Simulation summary

We ran r²SCAN shifted to the HSE06 gap on Ca2NbN3 [Cmc21] and found that its refractive index along the a axis at 589 nm is 2.47, its RI at 589 nm (along b) is 2.39 and its c-axis refractive index at 589 nm is 2.39.